Computed values

DFT-HSE06 gives Ba(CN)₂ (P4₂/nmc, No. 137) a calculated smallest direct band-gap energy Eg,dir of 6.39 eV.
HSE06+D3 gives SrPbI2F2 (P4/nmm) a calculated smallest direct band-gap energy Eg,dir of 3.06 eV, a density of 6.43 g/cm³ and an energy relative to competing phases of 93 meV atom⁻¹.
DFT-HSE06 predicts that rubidium telluride (P6̄2m, No. 189) has a calculated smallest direct band-gap energy Eg,dir of 2.34 eV.
DFT-r2SCAN gives SrCaTe2O6 (P-1) a calculated smallest direct band-gap energy Eg,dir of 3.32 eV.
DFT-HSE06 gives YbHfO₃ (R3c, No. 161) a calculated smallest direct band-gap energy Eg,dir of 2.15 eV.
r²SCANh predicts that LiYS₂ (R3̄m, No. 166) has a calculated smallest direct band-gap energy Eg,dir of 4.04 eV, a density of 3.26 g/cm³ and an energy relative to competing phases of -50 meV atom⁻¹.
r²SCAN+rVV10 gives CsSb2O3Br (Fmm2) a calculated smallest direct band-gap energy Eg,dir of 3.95 eV.
DFT-HSE06 gives zirconium nitride iodide (P3̄m1, No. 164) a calculated smallest direct band-gap energy Eg,dir of 2.77 eV.
DFT-HSE06 gives RbHgClF₂ (C2/m, No. 12) a calculated smallest direct band-gap energy Eg,dir of 4.03 eV.
DFT-PBE predicts that YSeI (Pmmn, No. 59) has a calculated smallest direct band-gap energy Eg,dir of 2.36 eV.
r²SCAN+U predicts that Ca₄FeO₅ (Cm, No. 8) has a calculated smallest direct band-gap energy Eg,dir of 2.62 eV.
DFT-PBEsol gives BaFe₂Si₂O₈ (P3̄, No. 147) a calculated smallest direct band-gap energy Eg,dir of 1.72 eV.
DFT-r2SCAN predicts that potassium cyanate (Ima2, No. 46) has a calculated smallest direct band-gap energy Eg,dir of 5.52 eV.
DFT-HSE06 gives BaCdTe₂ (I4/mcm, No. 140) a calculated smallest direct band-gap energy Eg,dir of 1.96 eV.
DFT-HSE06 gives Ba₂GeSb₄S₁₀ (P4₂/mbc, No. 135) a calculated smallest direct band-gap energy Eg,dir of 1.85 eV.
DFT-r2SCAN gives La2IrO6 (P-3) a calculated smallest direct band-gap energy Eg,dir of 0.73 eV.
DFT-HSE06 predicts that Ti2N2ICl (P21/m) has a calculated smallest direct band-gap energy Eg,dir of 0.27 eV.
DFT-r2SCAN predicts that lithium metaphosphate (Cc, No. 9) has a calculated smallest direct band-gap energy Eg,dir of 6.50 eV.
DFT-HSE06 predicts that ordered Mg₀.₅Hg₀.₅O (R3̄m, No. 166) has a calculated smallest direct band-gap energy Eg,dir of 3.68 eV.
DFT-HSE06 predicts that LuSnSbO₆ (P312, No. 149) has a calculated smallest direct band-gap energy Eg,dir of 4.93 eV, a density of 7.41 g/cm³ and an energy relative to competing phases of 19 meV atom⁻¹.
DFT-r2SCAN gives RbHTeO₃ (P1̄, No. 2) a calculated smallest direct band-gap energy Eg,dir of 3.88 eV.
DFT-HSE06 gives cadmium hydroxychloride (P6₃mc, No. 186) a calculated smallest direct band-gap energy Eg,dir of 4.05 eV.
DFT-HSE06 predicts that Li₄CaAs₂ (R3̄m, No. 166) has a calculated smallest direct band-gap energy Eg,dir of 2.44 eV.
DFT-HSE06 predicts that cubic rubidium perchlorate has a calculated smallest direct band-gap energy Eg,dir of 7.24 eV.